{"formula": "YInO3", "sg": "R-3c", "case": "n-type conduction", "xc": "HSE06+SOC", "Seebeck coefficient S at T = 900 K and doping concentration 1e+18 cm⁻³ [μV K⁻¹]": -525, "Seebeck coefficient S at T = 900 K and doping concentration 1e+19 cm⁻³ [μV K⁻¹]": -329, "Seebeck coefficient S at T = 900 K and doping concentration 1e+20 cm⁻³ [μV K⁻¹]": -149}
{"formula": "Ba2La2MgZr3O12", "sg": "P1", "case": "temperature: 300, mass of: Ba, mass: 87.6", "xc": "Boltzmann equation in r2SCAN, with Ba's mass set to 87.6", "average lattice thermal conductivity at 300 K (BTE, r2SCAN) with the atomic mass of one element changed [W/mK]": 2.10, "r2SCAN Boltzmann-transport lattice thermal conductivity κl along the best-conducting direction at 300 K after mass substitution on one element [W/mK]": 2.25, "κ_lat along the lowest-conductivity axis (T = 300 K, BTE, r²SCAN, mass of one atomic species changed) [W/mK]": 2.01, "κL,max/κL,min at 300 K (r²SCAN, BTE, mass of one element modified)": 1.12, "κ_lat (avg., isotopically pure, 300 K, r2SCAN-BTE, mass of one element modified) [W/mK]": 2.11, "r²SCAN BTE mode-averaged phonon linewidth normalized by frequency at 300 K with mass substitution on one element [%]": 3.69}
{"formula": "(110)-oriented Au2Cd3 surface", "sg": "Cmcm", "xc": "DFT-r2SCAN", "surface formation energy [J/m^2]": 0.62}
{"formula": "Y6As5", "sg": "C2/m", "xc": "r2SCAN+rVV10", "intraband plasma frequency [eV]": 2.43, "root mean square (RMS) electron velocity on the Fermi surface [×10⁵ m/s]": 4.89, "ρ0λ product [×10⁻¹⁶ Ω m²]": 42.0, "minimum unscreened plasma frequency [eV]": 2.31, "ħω_p (max) [eV]": 2.57, "product of bulk resistivity and mean free path (ρ0λ) along the optimal axis [×10⁻¹⁶ Ω m²]": 37.3}
{"formula": "1L MoS2 on an Au(111) electrode", "xc": "r2SCAN+rVV10", "rigid work of separation [J/m^2]": 0.640, "interfacial spacing [Å]": 2.794, "WF of the contact [eV]": 5.247, "ΔE_vac on adding the sheet [eV]": -0.444}
{"formula": "Zr3Ti2Ga3", "sg": "P63/mcm", "case": "(10-10) surface, ending in Zr over Ti and, on the other side, ending in ZrGa over Zr", "xc": "DFT-r2SCAN", "mean surface energy γ [J/m^2]": 1.92, "average tensile surface stress (τ11 + τ22)/2 [N/m]": 1.6}
{"formula": "ZnCd3SSeTe2", "sg": "Cm", "xc": "revPBE0", "polycrystalline shear modulus in the Voigt-Reuss-Hill approximation [GPa]": 17.97, "Hill-averaged Young's modulus [GPa]": 47.67, "ω_max(Γ) of the simulation cell [cm-1]": 257.9, "E_mix (ref. Cd4SSeTe2 and Zn4SSeTe2, both I-42m) [meV atom⁻¹]": 4.073, "ν_VRH": 0.327, "isotropic aggregate VP [km s⁻¹]": 3.624}
{"formula": "monoclinic Al2O3(100) on a tetragonal MnO2(100) substrate", "xc": "r2SCAN+rVV10 with HSE06 band edges", "valence-band edge of the film above that of the substrate [eV]": -0.36, "conduction-band edge of the film above that of the substrate [eV]": 4.51}
{"formula": "cubic perovskite CsHgF3", "sg": "Pm-3m", "xc": "DFT-r2SCAN", "mean Bader basin volume V_Bader of Cs [Å^3]": 33.6, "mean Bader basin volume V_Bader of Hg [Å^3]": 17.5, "mean Bader basin volume V_Bader of F [Å^3]": 15.1}
{"formula": "Zn2Sn2As3P", "sg": "C2", "case": "(110) surface, ending in half a plane of As over Zn, As and Sn, from the bulk band edges", "xc": "r2SCAN+rVV10", "conduction band minimum below the vacuum level [eV]": 4.01}
{"formula": "SrIr2PdGa4", "sg": "R-3m", "xc": "DFT-r2SCAN", "volume-normalized absorption cross section of a small nanosphere in water (400–700 nm) [μm²/μm³]": 22, "volume-normalized absorption cross section of a small nanosphere in water (700–1350 nm) [μm²/μm³]": 4.9}
{"formula": "(211)-oriented NaYTiO4 surface", "sg": "Pbcm", "case": "top layer O (out of Na2O), then 2 Na (out of Na2O) and 2 O, from the bulk band edges", "xc": "DFT-HSE06", "surface ionization potential (IP) [eV]": 6.75}
{"formula": "ScInCrCl6", "sg": "C2", "xc": "r2SCAN+U+rVV10", "Weiss constant θ [K]": 3.5}
{"formula": "Mg2IrAl", "sg": "P63/mmc", "xc": "DFT-r2SCAN", "ε2 at 0.5 eV excluding the intraband (Drude) term": 56, "ε2 at 0.75 eV excluding the intraband (Drude) term": 27, "ε2 at 1 eV excluding the intraband (Drude) term": 16, "ε2 at 1.25 eV excluding the intraband (Drude) term": 17, "ε2 at 1.5 eV excluding the intraband (Drude) term": 12, "ε2 at 2 eV excluding the intraband (Drude) term": 12}
{"formula": "DyMn6Sn6", "sg": "P6/mmm", "xc": "DFT-r2SCAN", "remark": "4f moments left out", "d ln M/d ln V": 0.89, "bulk modulus (K) [GPa]": 63.1}
{"formula": "PbFI/phosphorene bilayer", "xc": "HSE06 with r2SCAN's spin-orbit shift", "computed band gap Eg of the bottom layer [eV]": 1.55, "computed band gap Eg of the top layer [eV]": 2.77}
{"formula": "Nb3Ge", "sg": "P42/n", "xc": "r2SCAN+rVV10", "compression modulus [GPa]": 189}
{"formula": "MgCdS2", "sg": "C2/m", "xc": "DFT-r2SCAN", "K/G": 1.77, "longitudinal sound velocity vL [km s⁻¹]": 5.68, "transverse elastic wave velocity vt [km s⁻¹]": 3.22, "Debye velocity [km s⁻¹]": 3.58, "TD [K]": 399, "minimal lattice thermal conductivity (k_min) [W/mK]": 0.95}
{"formula": "zinc-blende BeTe", "xc": "DFT-r2SCAN", "mean phonon thermal conductivity κph at a temperature of 300 K [W/mK]": 78.50, "orientation-averaged phonon thermal conductivity at 300 K for isotopically pure material [W/mK]": 157.8}
{"formula": "CoSi9", "sg": "R-3m", "xc": "DFT-r2SCAN", "total magnetic moment per atom [μB per atom]": 0.00}
{"formula": "K2NiF4-type Sr2HfO4", "xc": "DFT-r2SCAN", "E_hull [meV atom⁻¹]": 25, "cohesive energy [eV per atom]": 6.48, "ρ_calc [g/cm^3]": 6.51, "DFT+SOC formation energy [eV per atom]": -3.433}
{"formula": "Fm-3m Li3Sb(111) on Pa-3 RuTe2(111)", "xc": "r2SCAN+rVV10 with HSE06 band edges", "valence-band edge of the film above that of the substrate [eV]": 0.933, "conduction-band edge of the film above that of the substrate [eV]": 1.26}
{"formula": "amorphous In49Sn37Si14 oxide", "xc": "r2SCAN+rVV10", "remark": "a learned potential made the glass", "optical dielectric constant": 4.01, "static dielectric constant ε0": 13.8}
{"formula": "Fe4O(PO4)2", "sg": "P21/c", "xc": "r2SCAN+U", "ρ_calc [g/cm^3]": 4.22}